With r2SCAN, we obtain for Np₂Sb [P6₃/mmc] a number of electrons in occupied 6d states per Np atom of 2.6, a number of electrons in occupied 5f states per Np atom of 4.4, an occupied Np 5f band center relative to the Fermi level of -0.92 eV, a number of electrons in occupied 5s states per Sb atom of 1.4, an occupied Sb 5s band center relative to the Fermi level of -9.01 eV and a number of electrons in occupied 5p states per Sb atom of 3.0. Calculations on a chalcopyrite AgAlTe₂(101)/hexagonal CrSi₂(101̄0) junction, lattice match 2 with r2SCAN+rVV10 yield a closest atomic contact across the interface of 2.59 Å. With PBEsol, we obtain for HgP₂ [C2/m] (remark: without LO-TO splitting) a highest Γ-point phonon frequency of 458 cm⁻¹. With PBE0, we obtain for SrBi2O6 [P-31m] (at 6 GPa) a computed direct gap Eg,dir of 3.782 eV. Calculations on Li₂NbVS₄ [P6̄m2] with r2SCAN yield an electron effective mass of 3.10 m0. With r2SCAN, we obtain for O substituting for P in BaCu2P4 [Fddd] (1 in 24) a lattice constant a of 5.456 Å, a lattice parameter b of 10.19 Å, a c of 18.90 Å, an average distance from the impurity site to the 4 nearest atoms of 2.448 Å and a volume change per atom of -0.112 %. Calculations on Ca₇Ge₃N₂ [Cmmm] with r2SCAN yield a lightness in the CIE L*a*b* color space of 67, a CIE a* of -1, a yellowness (b*) of -2 and a chroma C* of 2. Calculations on a Ti–Si defect pair (Ti_Zr–Si_Zr) in m-zirconium dioxide with PBE0 yield a transition level ε(0/1+) measured from the VBM of 1.20 eV and a transition level ε(1−/0) measured from the VBM of 4.00 eV. With r2SCAN+U, we obtain for FeAuF6 [R-3] a mean vibrational wavenumber of the Fe sublattice of 275 cm⁻¹, a mean vibrational wavenumber of the Au sublattice of 139 cm⁻¹ and a mean vibrational wavenumber of the F sublattice of 284 cm⁻¹. With r2SCAN+rVV10, we obtain for Na₃Ba₂SrAs₂P [Amm2] an electron effective mass me* along the a direction of 0.25 m0, a me* along b of 0.66 m0 and an electron m* (∥ c) of 0.80 m0. With r2SCAN, we obtain for MgZrMoO₆ [P4₂nm] (remark: has imaginary modes) a maximum imaginary frequency in the phonon spectrum (given as negative) of -64 cm⁻¹ and a max. phonon frequency of 849 cm⁻¹. Calculations on La2CoNi [P-3m1] (1 + 1 superlattice) with MACE-MPA-0 (machine-learned potential) yield a Γ-point frequency of the computational cell's topmost phonon branch of 159.1 cm⁻¹.